DFT results

When RbCaNpBr6 (space group P-31c) is calculated with r2SCAN+rVV10, the site moments (Np) is 3.76 μB.

We ran r2SCAN+U on CoSn(BO3)2 (space group R-3) and found that its site moments (Co) is 2.66 μB.

When NaCu2PdCl6 (space group R-3) is calculated with r2SCAN, the site moments (Cu) is -0.12 μB, the site moments (Pd) is 0.85 μB and the site moments (Cl) is 0.05 μB.

We ran r2SCAN+U on Ba2Fe(HP2O7)(P2O7) (space group P1) and found that its site moments (Fe) is 4.07 μB.

We ran r2SCAN on HfCo4Rh (space group F-43m) and found that its site moments (Hf) is -0.31 μB, its site moments (Co) is 1.85 μB and its site moments (Rh) is 0.71 μB.

We ran r2SCAN+U on Cd2FeNpO6 (space group P-1) and found that its site moments (Fe) is 3.39 μB and its site moments (Np) is 1.14 μB.

We ran r2SCAN on Ni2FeAl (space group I4/mmm) and found that its site moments (Ni) is 0.52 μB, its site moments (Fe) is 3.08 μB and its site moments (Al) is -0.03 μB.

We ran r2SCAN+rVV10 on BaVSe3 (space group P21/m) and found that its site moments (V) is 1.08 μB.

We ran r2SCAN on Sc12Ni6Ag (space group Im-3) and found that its site moments (Sc) is 0.09 μB, its site moments (Ni) is 0.04 μB and its site moments (Ag) is 0.10 μB.

We ran r2SCAN+rVV10 on GeMoTe6 (space group C2/m) and found that its site moments (Mo) is 0.90 μB.

We ran r2SCAN+rVV10 on C6H16Cl2CuN8O2S2 (space group P2_1/c) and found that its site moments (Cu) is 0.57 μB and its site moments (S) is 0.05 μB.

When Cs2Rb3PuO6 (space group C2/m) is calculated with r2SCAN, the site moments (Pu) is 1.21 μB.

We ran r2SCAN on KAgInF6 (space group C2) and found that its site moments (Ag) is 0.59 μB.

When MnFe14Al (space group Cmmm) is calculated with r2SCAN, the site moments (Mn) is 3.13 μB and the site moments (Al) is -0.17 μB.

We ran r2SCAN on Ni9Ga2Al (space group P4/mmm) and found that its site moments (Al) is -0.03 μB.

We ran r2SCAN+U+rVV10 on KCuInCl6 (space group C2) and found that its site moments (Cu) is 0.61 μB.

We ran r2SCAN+rVV10 on C12H24CoN18O10 (space group P-1) and found that its site moments (Co) is 2.60 μB.

When CrNi9Sn2 (space group P4/mmm) is calculated with r2SCAN, the site moments (Cr) is 2.32 μB.

When SrMn2F6 (space group P-31m) is calculated with r2SCAN+U, the site moments (Mn) is 4.27 μB and the site moments (F) is 0.06 μB.

We ran r2SCAN+U on GdNpO4 (space group P4/mmm) and found that its site moments (Gd) is 6.87 μB, its site moments (Np) is 1.94 μB and its site moments (O) is -0.05 μB.